Simulation summary

Within r2SCAN meta-GGA, tetragonal BaLaScO₄ (barium lanthanum scandium oxide) [I4mm, no. 107] is found to have an EFG Vzz (Ba) of -10.9 ×10²¹ V/m², a quadrupole asymmetry parameter for barium of 0.00, an absolute value of eQV_zz/h at the barium nucleus of 62.4 MHz, a Ba NQR frequency ν_NQR (highest line) of 31.2 MHz, an EFG Vzz (La) of -14.3 ×10²¹ V/m² and a quadrupole asymmetry parameter for lanthanum of 0.00. tetragonal LaNiRhSnSb [P4/nmm, no. 129] was studied in r2SCAN meta-GGA, where its EFG Vzz (La) equals -1.18 ×10²¹ V/m², its quadrupole asymmetry parameter for lanthanum equals 0.00, its absolute value of eQV_zz/h at the lanthanum nucleus equals 5.86 MHz, its La NQR frequency ν_NQR (highest line) equals 1.26 MHz, its EFG Vzz (Ni) equals -0.96 ×10²¹ V/m² and its quadrupole asymmetry parameter for nickel equals 0.00. tetragonal intermetallic Mg₃MoPd₁₂ [P4/mmm, no. 123] was studied in r2SCAN meta-GGA, where its EFG Vzz (Mo) equals 1.37 ×10²¹ V/m², its quadrupole asymmetry parameter for molybdenum equals 0.00, its absolute value of eQV_zz/h at the molybdenum nucleus equals 0.727 MHz and its Mo NQR frequency ν_NQR (highest line) equals 0.218 MHz. hexagonal Y₃CuSnSe₇ (yttrium copper tin selenide) [P6₃, no. 173] was studied in r2SCAN meta-GGA, where its EFG Vzz (Y) equals -4.99 ×10²¹ V/m², its quadrupole asymmetry parameter for yttrium equals 0.32, its EFG Vzz (Cu) equals 8.17 ×10²¹ V/m², its quadrupole asymmetry parameter for copper equals 0.00, its absolute value of eQV_zz/h at the copper nucleus equals 43.5 MHz and its Cu NQR frequency ν_NQR (highest line) equals 21.7 MHz. Ta4CuGe [I422] was studied in r2SCAN meta-GGA, where its EFG Vzz (Ta) equals -13.8 ×10²¹ V/m², its quadrupole asymmetry parameter for tantalum equals 0.39, its absolute value of eQV_zz/h at the tantalum nucleus equals 1061 MHz, its Ta NQR frequency ν_NQR (highest line) equals 224 MHz, its EFG Vzz (Cu) equals 3.54 ×10²¹ V/m² and its quadrupole asymmetry parameter for copper equals 0.00. Within r2SCAN meta-GGA, orthorhombic AgBiPtS₃ (silver bismuth platinum sulfide) [P2₁2₁2₁, no. 19] is found to have an EFG Vzz (Ag) of -6.22 ×10²¹ V/m², a quadrupole asymmetry parameter for silver of 0.39, an EFG Vzz (Bi) of -36.6 ×10²¹ V/m², a quadrupole asymmetry parameter for bismuth of 0.79, an absolute value of eQV_zz/h at the bismuth nucleus of 373 MHz and a Bi NQR frequency ν_NQR (highest line) of 58.9 MHz. orthorhombic intermetallic SrCa₂Ga [Cmcm, no. 63] was studied in r2SCAN meta-GGA, where its EFG Vzz (Sr) equals -5.39 ×10²¹ V/m², its quadrupole asymmetry parameter for strontium equals 0.37, its absolute value of eQV_zz/h at the strontium nucleus equals 39.8 MHz, its Sr NQR frequency ν_NQR (highest line) equals 6.55 MHz, its EFG Vzz (Ga) equals -4.94 ×10²¹ V/m² and its quadrupole asymmetry parameter for gallium equals 0.86. Within r²SCAN+rVV10, CoPdTe4 [C2/m] is found to have an EFG Vzz (Co) of 2.00 ×10²¹ V/m², a quadrupole asymmetry parameter for cobalt of 0.23, an absolute value of eQV_zz/h at the cobalt nucleus of 20.3 MHz, a Co NQR frequency ν_NQR (highest line) of 4.33 MHz, an EFG Vzz (Pd) of 2.24 ×10²¹ V/m² and a quadrupole asymmetry parameter for palladium of 0.51.